Formula; Space group; Method; States at the Fermi level [per eV per atom]
gadolinium; Cmme; DFT-r2SCAN; 0.69